{"compound": "LaNi9Ge4", "space_group": "I4/mcm", "system": "C at an interstitial site", "method": "r2SCAN", "interstitial carbon binding energy [eV]": -0.15, "V(host + one C atom) − V(host) [Å3]": 7.7, "total magnetic moment of the cell with one extra C atom relative to the pristine cell [Bohr magnetons]": 1.58}